Task: estimate the HLE17 result for monoclinic Ba<sub>2</sub>SrCaS<sub>4</sub> in P2/m (uniaxially strained by +1.5% along [100]).
Answer: theoretical minimum direct energy gap 3.143 eV

Q: What does HSE06 give for a Ga<sub>Cu</sub> center in hexagonal AgCuGa<sub>2</sub>O<sub>4</sub> in P-6m2 (remark: further charges may be stable)?
A: The double donor level (2+/+) above E<sub>v</sub> is 0.44 eV, the double donor level (2+/+) below E<sub>c</sub> is 1.20 eV, the donor level (+/0) above E<sub>v</sub> is 1.20 eV and the donor level (+/0) below E<sub>c</sub> is 0.44 eV.

Task: estimate the r²SCAN with HSE06 band edges result for the YCu<sub>2</sub>/4H-SiC(000-1) interface (remark: this method failed its lab check).
Answer: n-type barrier height 2.02 eV and p-type barrier height 1.11 eV

Task: estimate the r²SCAN result for Y6ZnIn in I4/mmm.
Answer: Néel temperature 520 K, mean-field ordering temperature 677 K, paramagnetic Curie temperature θ<sub>p</sub> 222 K, magnon bandwidth 532 meV and max. magnon speed 67 km/s

Task: estimate the r²SCAN+D3(BJ) result for cubic Cs<sub>2</sub>PoI<sub>6</sub> in Fm-3m (ε<sub>biax</sub> = +4.5% in the (110) plane, all other strains zero).
Answer: strain energy 14.02 meV atom⁻¹ and mean in-plane normal stress in the tension-positive convention 0.925 GPa

Task: estimate the GGA-PBEsol result for YSc2In3Te4S2 in C2.
Answer: directional harmonic mean hole mass ⟨1/m<sub>h</sub>*⟩⁻¹ 0.305 m₀ and highest Γ-point phonon frequency of the simulation cell 276.4 cm⁻¹

Task: estimate the HSE12s result for monoclinic Zr<sub>2</sub>CoNiSi<sub>2</sub> in C2/m (uniaxially strained by +0.75% along [100]).
Answer: theoretical E<sub>g</sub> 0.0 eV

Q: What does r²SCAN give for the dirhodium phosphide/silicon(110) interface?
A: The specific interface energy γ<sub>i</sub> is 0.07 J m⁻².

Q: What does optB88-vdW give for the hexagonal Zr<sub>2</sub>In(11-20) surface in P6<sub>3</sub>/mmc (film thickness 10.0 Å)?
A: The E<sub>surf</sub> is 1.6 J m⁻².

Measurements on P4S5 (P21) find a formation enthalpy of -72.8 kcal/mol (298 K).
Q: What does r²SCAN+D3(BJ)-ATM give for P4S5 in P21?
A: The formation energy from the elements is -0.3 eV per atom.

Q: What does MS2 give for orthorhombic Mo<sub>3</sub>Al<sub>5</sub> in Cmmm?
A: The average DOS within approximately ±0.2 eV of the Fermi level is 0.628 states/eV per atom.

Task: estimate the r²SCAN result for tetragonal BaSrCa<sub>2</sub>Rh in P4/mmm.
Answer: Ca NQCC (absolute value) 4.07 MHz and highest Ca NQR frequency 0.872 MHz

Task: estimate the HSE06 result for Zn2CrTa2O8 in C2/c.
Answer: theoretical smallest valence-to-conduction band separation at the same k-point 2.30 eV and theoretical band gap with SOC 2.28 eV

Task: estimate the HSE06 result for triclinic Cd<sub>2</sub>Sn<sub>2</sub>HgTe<sub>5</sub> in P1.
Answer: theoretical E<sub>g</sub> 0.0 eV

Task: estimate the r²SCAN result for triclinic Cs<sub>2</sub>Li<sub>2</sub>TiO<sub>4</sub> in P-1.
Answer: Cs-projected mean phonon frequency 69 cm⁻¹, Li-projected mean phonon frequency 415 cm⁻¹, Ti-projected mean phonon frequency 376 cm⁻¹ and O-projected mean phonon frequency 370 cm⁻¹

Task: estimate the r²SCAN result for cubic MoMnFeAl in F-43m.
Answer: net spin moment 0.0 μB/atom